In3Ga2Sn4 intermetallic (space group C2/c, #15)
functional: r2SCAN
density of states at the Fermi energy: 0.36 per eV per atom

Ba3Ag3Sn8 intermetallic (space group C2/m, #12)
functional: r2SCAN
density of states at the Fermi energy: 0.31 per eV per atom

Am2CrGa6 intermetallic (space group Fm-3m, #225)
functional: r2SCAN
density of states at the Fermi energy: 0.42 per eV per atom

iron cobalt gallium silicide FeCoGaSi (space group F-43m, #216)
functional: r2SCAN
density of states at the Fermi energy: 0.21 per eV per atom

iron copper germanide FeCuGe (space group P4/nmm, #129)
functional: r2SCAN
density of states at the Fermi energy: 0.49 per eV per atom

Cr2Pd9Au intermetallic (space group P4/mmm, #123)
functional: r2SCAN
density of states at the Fermi energy: 1.40 per eV per atom

La3Sc4Ga4 intermetallic (space group Immm, #71)
functional: r2SCAN
density of states at the Fermi energy: 0.64 per eV per atom

thorium germanide Th2Ge (space group I4/mcm, #140)
functional: r2SCAN
density of states at the Fermi energy: 0.60 per eV per atom